With DFT (r2SCAN), we obtain for Ru2BaH7 in Cmmm a volume of the unit cell (20 atoms) of 187.8 Å³. Calculations on Pt3ScY2 in Pnma with DFT (r2SCAN) yield a volume of the unit cell of 502.3 Å³ and a number of atoms in the cell of 24. With DFT (r2SCAN), we obtain for W4Ti14B4C17 in R-3m a volume of the unit cell (hexagonal axes, 117 atoms) of 1152 Å³. With r2SCAN+rVV10, we obtain for BAsO3 in R3 a volume of the unit cell (hexagonal axes) of 199.8 Å³, a number of atoms in the cell of 15 and a volume per atom of 13.32 Å³. Calculations on C7H7N5O2S in P-1 with r2SCAN+D3(BJ) yield a volume of the unit cell (44 atoms) of 455.6 Å³. With r2SCAN+rVV10, we obtain for BeNaN in R-3m a volume of the unit cell (hexagonal axes, 18 atoms) of 213.1 Å³. With DFT (r2SCAN), we obtain for Cd4NaAs3 in R-3m a volume of the unit cell (hexagonal axes) of 589.4 Å³ and a number of formula units Z of 3. Calculations on Bi7TlGe6O24 in R3 with r2SCANh yield a volume of the unit cell (hexagonal axes) of 1723 Å³ and a number of atoms in the cell of 114. Calculations on LaBr3 in Cmcm with rev-vdW-DF2 yield a volume of the unit cell of 490.1 Å³ and a number of atoms in the cell of 16. Calculations on Sn2NbTl in P63mc with PET-MAD-S 1.6 (machine-learned potential) yield a volume of the unit cell of 189.6 Å³ and a number of atoms in the cell of 8. Calculations on NiPdCo2Ge4 in Pm with DFT-PBEsol yield a volume of the unit cell of 108.7 Å³ and a number of atoms in the cell of 8. Calculations on Ga2AlN2P in Imm2 with MACE-MPA-0 (machine-learned potential) yield a volume of the unit cell of 168.9 Å³ and a number of formula units Z of 2. With DFT (r2SCAN), we obtain for PtSbP in P213 a volume of the unit cell (Z = 4) of 229.1 Å³. With DFT (r2SCAN), we obtain for HoCuP2 in P4/nmm a volume of the unit cell of 132.4 Å³ and a number of atoms in the cell of 8. With hybrid DFT (HSE06), we obtain for ordered In0.5Ga0.5Sb0.75As0.25 in P3m1 a volume of the unit cell (8 atoms) of 243.8 Å³. Calculations on YNaGeO4 in Pnma with DFT (r2SCAN) yield a volume of the unit cell of 387.0 Å³ and a number of atoms in the cell of 28. With DFT (r2SCAN), we obtain for Cu2MgZrO4 in C2/m a volume of the unit cell of 201.9 Å³ and a number of atoms in the cell of 16. With DFT (r2SCAN), we obtain for GaPdSr in P21/c a volume of the unit cell of 285.0 Å³ and a number of formula units Z of 4. With DFT (r2SCAN), we obtain for AuMgKSe2 in P2/c a volume of the unit cell (10 atoms) of 277.4 Å³. With rVV10, we obtain for SnHf2S3Se3 in P3m1 a volume of the unit cell (9 atoms) of 220.5 Å³ and a volume per atom of 24.50 Å³. With hybrid DFT (HSE06), we obtain for SbSeI in Pnma a volume of the unit cell (12 atoms) of 417.2 Å³. With DFT (r2SCAN), we obtain for Sn3PbSi2 in Imm2 a volume of the unit cell of 368.0 Å³ and a number of atoms in the cell of 12. Calculations on GaAgLa in P63/mmc with HISS yield a volume of the unit cell (Z = 2) of 146.8 Å³ and a volume per atom of 24.47 Å³. With r2SCAN+rVV10, we obtain for Sn2BeMgP4 in I-4 a volume of the unit cell (16 atoms) of 354.1 Å³. With rev-vdW-DF2, we obtain for SnGeSe2 in R3m a volume of the unit cell (hexagonal axes) of 311.5 Å³, a number of formula units Z of 3 and a volume per atom of 25.96 Å³. With DFT (r2SCAN), we obtain for Hg2Mg5Ba in Immm a volume of the unit cell of 420.6 Å³ and a number of formula units Z of 2. With TPSS, we obtain for Cs3SbAsI9 in P3m1 a volume of the unit cell of 675.3 Å³, a number of formula units Z of 1 and a volume per atom of 48.24 Å³. With r2SCAN+rVV10, we obtain for InAsTe3 in R3m a volume of the unit cell (hexagonal axes) of 445.8 Å³, a number of atoms in the cell of 15 and a volume per atom of 29.72 Å³. Calculations on PbAgSeF in P4/nmm with PET-OMAD-S (machine-learned potential) yield a volume of the unit cell (Z = 2) of 156.1 Å³ and a volume per atom of 19.51 Å³. With hybrid DFT (HSE06), we obtain for AgHf4N2S in P-6m2 a volume of the unit cell of 121.5 Å³ and a number of formula units Z of 1. Calculations on RhPdCr6 in Pm-3 with PET-OMat-S (machine-learned potential) yield a volume of the unit cell (Z = 1) of 99.98 Å³ and a volume per atom of 12.50 Å³. With DFT (LDA), we obtain for rock salt SnSe a volume of the unit cell (Z = 4) of 205.4 Å³ and a volume per atom of 25.67 Å³.